Calculated properties

Within r²SCAN+U (on a learned potential's structures, which DFT didn't relax again where its forces were small, with any size correction from that potential's own relaxations), Ni2GeO4 in Fd-3m (ion: O, by: vacancy, directions: 3) (remark: here with no correction for the supercell's size) is found to have an E_m (O vacancy, 3D) of 1.30 eV.